First-principles data

| crystal | symmetry | case | functional | remark | result | observed |
|---|---|---|---|---|---|---|
| Cu<sub>3</sub>TaSe<sub>2</sub>S<sub>2</sub> | Cmm2 | at 300 kelvin | r2SCAN | - | median free path (heat carriers) 79 nm; median speed (heat carriers) 1.9 km/s; median lifetime (heat carriers) 37 ps | - |
| Ba<sub>2</sub>MgTeO<sub>6</sub> | R-3m | - | r2SCAN | - | elongation of the equilibrium shape 1.48; flatness of the equilibrium shape 1; share of the equilibrium shape on its main form of face 70 %; mean surface energy of the equilibrium shape 1.00 J/m²; formation energy of a 5 nm particle -2.383 eV per atom; sphericity of the equilibrium shape 0.88 | - |
| Ag<sub>8</sub>Se<sub>2</sub>S | Cm | - | r2SCAN | - | electron effective mass 0.49 m_e | - |
| W<sub>3</sub>Se<sub>4</sub> | R-3 | - | r2SCAN | - | density 9.320 g/cm³; mean distance to the nearest neighbour 2.560 Å; lattice constant a 9.723 Å; lattice constant c 11.33 Å; mean distance from the W site to its 9 nearest neighbours 2.653 Å | - |
| Bi2VSe4 | C2/m | - | HSE06 | - | calculated band gap 1.3 eV | - |
| RhIrGe<sub>2</sub> | Pmn2<sub>1</sub> | - | revTPSS | - | magnetic moment 0.0 μB/atom | - |
| Sc<sub>2</sub>S<sub>3</sub> | C2/m | self-localized hole | r2SCAN | no self-trapped carrier was found | trapping energy 0.00 eV | - |
| Cd3BeTe4 | P-43m | - | derived from G0W0@HSE06 | - | widening of HSE06's gap by G0W0 0.43 eV | - |
| Sr<sub>2</sub>CuAu<sub>2</sub> | C2/m | - | r2SCAN | - | width of hyperbolic range 0.00 eV; mean interband ε2 from 800 to 2500 nm 29 | - |
| PrNb3O9 | P21/c | - | r2SCAN | 4f levels left out | gap slope with pressure 20.5 meV/GPa; calculated gap slope with log volume -2.67 eV; calculated least direct gap slope with log volume -2.77 eV; hydrostatic bulk modulus 130 GPa | - |
| TiRh<sub>6</sub>Ge | P4/mmm | - | r2SCAN | - | resistivity times mean free path along worst axis 13.4 ×10⁻¹⁶ Ω m² | - |
| BaCa<sub>3</sub>Br<sub>8</sub> | R-3m | - | r2SCAN+rVV10 | - | calculated band gap 4.7 eV | - |
| HoFeC2 | Amm2 | - | PBEsol | 4f moments left out | magnetic moment 0.2 μB/atom | - |
| W<sub>2</sub>C | Pbcn | - | r2SCAN | - | thermal expansion at 300 K (a) 6.9 ppm/K; thermal expansion at 300 K (b) 3.4 ppm/K; thermal expansion at 300 K (c) 4.9 ppm/K | linear thermal expansion coefficient = 5.8 10⁻⁶/K (orthorhombic) |
| Sn<sub>2</sub>Ge<sub>3</sub>S<sub>2</sub>Te<sub>3</sub> | Cm | [100] axis strained uniaxially by +0.5% | HSE06 | - | calculated band gap 0.7 eV | - |
| HfZr<sub>2</sub>Co | Pnma | - | r2SCAN | - | interband ε2 (3 eV) 16; interband ε2 (5 eV) 7.9 | - |